Calculated properties

compound  symmetry  case  theory  result
MgCdZnSe3  R3m  on the lattice of MgCdZnS3  GW (G0W0@r2SCAN)  calculated band gap 2.9 eV
rhombohedral InScSe₂  R3m  -  HSE06 with spin–orbit coupling  undoped Seebeck coefficient with scattering by density of states (300 K) 571 μV/K; undoped Seebeck coefficient with scattering by density of states (600 K) 317 μV/K; undoped Seebeck coefficient with scattering by density of states (900 K) 228 μV/K